Calculations on the (010) surface of SrIr₂In₅ in Immm with RPBE yield an adsorption energy of C by RPBE of 2.299 eV, an adsorption energy of CH3 by RPBE of 0.87 eV and an adsorption energy of C less that of CH3 by RPBE of 1.43 eV.